DFT results

## CuSr (space group R-3m)
DFT (r2SCAN) results
ΔHf: -0.1 eV/atom

## Rh2TiSi (space group I4/mmm)
RPA@PBEsol results
remark: doubtful: it includes the strain energy of another functional's geometry
ΔHf: -0.9 eV/atom